Simulation summary

At the Boltzmann equation in r2SCAN level, rhombohedral Ba2La2MgW2O12 (space group #148) (temperature: 300) shows a mean lattice thermal conductivity at 300 K by the Boltzmann equation in r2SCAN of 2.51 W/(m K).
At the DFT-PBE level, hexagonal SrP (space group #189) shows a density of 3.45 g/cm³, an energy above competing phases of -27 meV/atom and a cohesive energy of 3.62 eV/atom.
At the DFT (r2SCAN) level, tetragonal CaVN2 (space group #129) shows a density of 3.87 g/cm³, a cohesive energy of 5.38 eV/atom and a states at Fermi level of 0.05 per eV per atom.
In experiments on ScS (Fm-3m), the density is 3.66 g/cm³ (x-ray). According to DFT-PBEsol, hexagonal ScS (scandium monosulphide) (space group #194) has a density of 3.684 g/cm³, a mean distance to the nearest neighbour of 2.595 Å, a lattice constant a of 3.546 Å, a lattice constant c of 6.375 Å and a mean distance from the S site to its 6 nearest neighbours of 2.595 Å.